Computed values

NdCoIn2 (Pmma)
functional: DFT-r2SCAN
cell volume (Z = 4): 361.6 Å³

MgZr4Cu (P4/mmm)
functional: SevenNet-l3i5 (machine-learned potential)
unit cell volume: 128.1 Å³
number of atoms in the cell: 6
volume per atom: 21.35 Å³

CoPTe (P213)
functional: DFT-r2SCAN
conventional cell volume: 198.1 Å³
number of atoms in the cell: 12
volume per atom: 16.51 Å³

IrTeI (P3m1)
functional: r²SCAN+rVV10
conventional cell volume (3 atoms): 83.70 Å³
volume per atom: 27.90 Å³

Nb3SiC (Cmcm)
functional: DFT-r2SCAN
unit cell volume (Z = 4): 288.0 Å³

Fe4CoPd3 (P4/mmm)
functional: PET-OMat-S (machine-learned potential)
volume of the unit cell (Z = 1): 105.9 Å³

V3MoW (Cmcm)
functional: GAM
conventional cell volume: 286.9 Å³
number of atoms in the cell: 20

Ba2AgTl4Al3 (P-4m2)
functional: DFT (LDA)
unit cell volume: 256.9 Å³
number of atoms in the cell: 10